r2SCAN+D3(BJ) gives a two-dimensional crystal of ZrF4 in Ccce, No. 68 (1L) a cleaving energy of 0.23 J m⁻². r2SCAN+rVV10 gives a two-dimensional crystal of ScTl5S4 in C2/m, No. 12 (2L) a cleaving energy of 0.44 J m⁻². r2SCAN+D3(BJ) predicts that a two-dimensional crystal of Nb7S12 in C2/m, No. 12 (1L) has a cleaving energy of 0.50 J m⁻². LDA predicts that a two-dimensional crystal of Sb2SSe2 in R-3m, No. 166 (2L) has a cleaving energy of 0.32 J m⁻². rVV10 gives a two-dimensional crystal of ScHf3Te8 in C2/m, No. 12 (2L) a cleaving energy of 0.42 J m⁻². rVV10 gives a sheet of Al2S2Se in C2/m (1 layer) a cleaving energy of 0.37 J m⁻². LDA predicts that a two-dimensional crystal of Zr2Sn3S7Se3 in Cm, No. 8 (1L) has a cleaving energy of 0.23 J m⁻². r2SCAN+D3(BJ)-ATM gives a two-dimensional crystal of In5Ga3Te4Se4 in Cm, No. 8 (1L) a cleaving energy of 0.26 J m⁻².